DFT results

When L11 PtCu in R-3m is calculated with MACE-MPA-0 (machine-learned potential), the unit cell volume (hexagonal axes) is 83.94 Å³, the number of atoms in the cell is 6 and the volume per atom is 13.99 Å³.

We ran rMS-RPBEl on GaAl$_5$AgSr in P4mm and found that its unit cell volume is 165.3 Å³ and its number of formula units Z is 1.

When ScAl2BN4 in P3m1 is calculated with rev-vdW-DF2, the unit cell volume is 67.93 Å³ and the number of atoms in the cell is 8.

When SnGaKSe$_4$ in I222 is calculated with DFT-r2SCAN, the unit cell volume (Z = 2) is 446.5 Å³.

When TlSe-type InKS$_2$ is calculated with DFT-r2SCAN, the unit cell volume is 409.6 Å³, the number of formula units Z is 4 and the volume per atom is 25.60 Å³.

When rock-salt caesium fluoride in Fm$\bar{3}$m is calculated with DFT (LDA), the unit cell volume (Z = 4) is 194.4 Å³ and the volume per atom is 24.30 Å³.

We ran DFT-PBE on barium disulfide in C2/c and found that its unit cell volume (Z = 4) is 359.0 Å³.

We ran DFT-PBEsol on Y$_2$AsO$_2$ in I4/mmm and found that its unit cell volume is 176.9 Å³, its number of atoms in the cell is 10 and its volume per atom is 17.69 Å³.